Calculated properties

* Dy5Lu3Ir2In2 (F-43m): DFT-r2SCAN average formation energy E_f for a vacancy set 2.05 eV
* YCu (Pm-3m): DFT-r2SCAN average formation energy E_f for a vacancy set 1.44 eV